evGW0@r2SCAN run on ordered Cd2Ge0.5Si0.5O4 in #10, +2.4% biaxial strain in the (010) plane finished: calculated band gap = 1.76 eV
HSE06 run on BaSn2BrF5 in #129 finished: calculated band gap = 3.47 eV